crystal  space group  functional  result
C12H10Cu3I3N6  P-1, No. 2  r2SCAN+rVV10  electron effective mass 7.50 mₑ
La2Ag3In  Fmmm, No. 69  r²SCAN  mean Bader atomic volume of lanthanum 23.8 Å3; mean Bader atomic volume of silver 25.5 Å3; mean Bader atomic volume of indium 27.4 Å3